Computed values

compound	method	remark	result
Cu(111) on Pt-ended PtCoO2(0001) (delafossite structure)	r2SCAN+rVV10	this method failed its lab check	W_sep 5.00 J/m^2; interfacial work of adhesion (bounded above by 2γ of the metal) 3.71 J/m^2; Young's contact angle 0 °
cubic Al(100)/hexagonal PtSn(10-11), lattice match 4	r2SCAN+rVV10	-	W_sep 2.96 J/m^2; shortest film–substrate distance 2.42 Å; contact potential difference (CPD) -0.511 eV